Crystal & Symmetry & Theory & Result \\
\hline
Mo$_{2}$Ti$_{3}$C$_{2}$N$_{3}$ & R3m, no. 160 & r2SCAN & unit cell volume (hexagonal axes) 298.8 Å³; number of formula units Z 3 \\
Bi$_{2}$Sn$_{3}$Se$_{6}$ & P$\bar{3}$1m, no. 162 & r2SCAN-L & cell volume V (11 atoms) 330.4 Å³ \\